{"compound": "Sr6ZrO8", "space_group": "Fm-3m", "system": "O vacancy, site 24e at 0.21 0 0", "method": "DFT-HSE06", "remark": "further charges may be stable", "transition level above valence band (+2/+1) [eV]": 2.77, "transition level below conduction band (+2/+1) [eV]": 2.53, "transition level above valence band (+1/0) [eV]": 4.12, "transition level below conduction band (+1/0) [eV]": 1.18}
{"compound": "cubic Fr2LiYbCl6", "space_group": "Fm-3m", "method": "r2SCAN+rVV10", "energy above hull [meV/atom]": 0.0, "density [g/cm³]": 4.94, "formation energy with spin-orbit coupling [eV/atom]": -2.406}
{"compound": "monoclinic Tl2Rh5O10", "space_group": "P2_1/m", "method": "DFT-r2SCAN", "density [g/cm³]": 6.95, "energy above competing phases [meV/atom]": 32, "cohesive energy [eV/atom]": 4.40, "states at Fermi level [per eV per atom]": 0.57}
{"compound": "tetragonal Y5Co2Ag", "space_group": "I4/mcm", "method": "DFT-r2SCAN", "mean Bader basin volume (Y) [Å³]": 19.5, "mean Bader basin volume (Co) [Å³]": 28.7, "mean Bader basin volume (Ag) [Å³]": 36.8}
{"compound": "Ga2In4N3As3", "space_group": "Pmm2", "method": "DFT-r2SCAN", "formation energy [eV/atom]": -0.1}
{"compound": "glassy 65.6ZnO·25.1SnO2·9.3In2O3", "method": "r2SCAN with HSE06's shift", "remark": "a learned potential made the glass", "refractive index at 633 nm": 2.102}
{"compound": "triclinic MgS2O7", "space_group": "P-1", "system": "Li-on-Mg substitution (Li(Mg)), site 1a at 0 0 0", "method": "r2SCAN with HSE06 band edges", "remark": "further charges may be stable", "unpaired electrons (charge 0)": 1, "unpaired electrons (charge -1)": 0.00}
{"compound": "orthorhombic Ta6Fe5Co", "space_group": "Immm", "method": "r2SCAN with spin–orbit coupling", "magnetic anisotropy constant [MJ/m³]": 0.097, "magnetic anisotropy energy [meV per magnetic atom]": 0.017, "spin magnetisation [T]": 0.45}
{"compound": "trigonal EuPdTeO6", "space_group": "P312", "method": "DFT-HSE06", "calculated band gap [eV]": 0.5}
{"compound": "cubic Zr4Rh7Si6", "space_group": "Im-3m", "method": "DFT-r2SCAN", "permittivity at 633 nm (ε1)": 6.9, "permittivity at 633 nm (ε2)": 24}
{"compound": "tetragonal RbCuMnTe2", "space_group": "I-4m2", "method": "MS-PBEl", "remark": "doubtful", "hole mass (harmonic mean over directions) [m_e]": 0.433}
{"compound": "SrAg2GaAl", "space_group": "Imm2", "method": "DFT-r2SCAN", "nearest neighbours (Ag–Ga) [Å]": 2.59, "nearest neighbours (Ga–Al) [Å]": 2.63, "nearest neighbours (Sr–Ag) [Å]": 3.40}
{"compound": "trigonal NiGeSbO6", "space_group": "P-31c", "method": "r2SCAN+U", "rms displacement at 298 K (Ni, c) [Å]": 0.075, "rms displacement at 298 K (Ni, perpendicular to c) [Å]": 0.072, "rms displacement at 298 K (Ge, c) [Å]": 0.071, "rms displacement at 298 K (Ge, perpendicular to c) [Å]": 0.060, "rms displacement at 298 K (Sb, c) [Å]": 0.070, "rms displacement at 298 K (Sb, perpendicular to c) [Å]": 0.056}
{"compound": "tetragonal Bi2Cu2HfO4Se2", "space_group": "I4/mmm", "method": "DFT-r2SCAN", "electron mass (in the ab plane) [m_e]": 0.18, "electron mass (along c) [m_e]": 0.50}
{"compound": "tetragonal KNaNdTaO5", "space_group": "P4/nmm", "method": "DFT-HSE06", "remark": "4f levels left out", "calculated band gap [eV]": 5.0}
{"compound": "monoclinic BiAsN", "space_group": "Cm", "method": "r2SCAN+rVV10", "electrons per atom (filled shells, Bi 6s)": 1.9, "band centre from the valence band top (filled shells, Bi 6s) [eV]": -11.01, "electrons per atom (filled shells, Bi 6p)": 2.8, "band centre from the valence band top (filled shells, Bi 6p) [eV]": -2.85, "electrons per atom (filled shells, As 4s)": 1.8, "band centre from the valence band top (filled shells, As 4s) [eV]": -10.53}
{"compound": "rhombohedral TiTa2Be9", "space_group": "R-3m", "method": "DFT-r2SCAN", "sizes of spin moments (with spin-orbit coupling, Ti) [μB]": 0.24}
{"compound": "LaRh2Al3", "space_group": "P6/mmm", "method": "DFT-r2SCAN", "magnetisation [T]": 0.056, "spin polarisation at Fermi level [%]": 31}
{"compound": "tetragonal Y4GeBi2", "space_group": "I-42d", "method": "r2SCAN+rVV10", "mean Bader basin volume (Y) [Å³]": 18.3, "mean Bader basin volume (Ge) [Å³]": 36.9, "mean Bader basin volume (Bi) [Å³]": 42.0}
{"compound": "ZrSn3S4Se4", "space_group": "P3m1", "method": "SCAN+rVV10", "calculated smallest direct gap [eV]": 0.652}
{"compound": "Al2O3", "system": "Be migration by the interstitial mechanism, corundum, charge +2", "method": "CCSD(T) embedded in RPA+", "remark": "this method missed its lab check", "migration barrier (in all three dimensions) [eV]": 1.86}
{"compound": "trigonal PdPtTeO6", "space_group": "P-31c", "system": "at 300 K", "method": "DFT-r2SCAN", "median speed (heat carriers along the worst direction) [km/s]": 1.8, "median lifetime (heat carriers along the worst direction) [ps]": 34}
{"compound": "orthorhombic SrNi4B (001) surface", "space_group": "Pnma", "system": "no spin", "method": "DFT-r2SCAN", "surface energy [J/m2]": 1.2}
{"compound": "monoclinic C6H5NO2S3", "space_group": "P2_1/c", "method": "r2SCAN+rVV10", "hole mass (along a) [m_e]": 7.7, "hole mass (along b) [m_e]": 14}